First-principles data

According to DFT-LDA, KRb2Au3Sb2 in R-3m has a cell volume V (hexagonal axes) of 692.8 Å³, a number of formula units Z of 3 and a volume per atom of 28.87 Å³. According to r2SCAN meta-GGA, WSO2 in P4/mmm has a cell volume V (Z = 1) of 68.16 Å³. At the r2SCAN meta-GGA level, Yb3Ni2Si2 in R-3m shows a cell volume V (hexagonal axes, 21 atoms) of 452.6 Å³ and a volume per atom of 21.55 Å³. At the PET-OMat-S (machine-learned potential) level, WTiO4 in Cmmm (remark: doubtful: it relaxed to a cell whose proportions differ from the given one's by over 8%) shows a cell volume V of 138.4 Å³, a number of formula units Z of 2 and a volume per atom of 11.53 Å³. According to r²SCAN+rVV10, NiCu2Sn4 in C2/m has a cell volume V of 261.2 Å³, a number of atoms in the cell of 14 and a volume per atom of 18.66 Å³. According to r2SCAN meta-GGA, Ba4Pd4Li3CuZn4 in R3m has a cell volume V (hexagonal axes, 48 atoms) of 1154 Å³. At the r²SCAN+rVV10 level, InAlO3 in R3c shows a cell volume V (hexagonal axes, Z = 6) of 302.7 Å³ and a volume per atom of 10.09 Å³. According to r2SCAN meta-GGA, Pd2AgAu in I4/mmm has a cell volume V (8 atoms) of 128.6 Å³. According to PET-OMAD-S (machine-learned potential), CdHgSSe in P3m1 has a cell volume V of 106.8 Å³ and a number of formula units Z of 1. At the r²SCAN+U level, SrCaCr(PO4)2 in P-1 shows a cell volume V of 329.2 Å³ and a number of atoms in the cell of 26. According to r2SCAN meta-GGA, SnGeSi6 in P-42m has a cell volume V of 176.5 Å³ and a number of formula units Z of 1. At the DFT-LDA level, HfTaN2 in P-6m2 shows a cell volume V of 42.57 Å³ and a number of atoms in the cell of 4.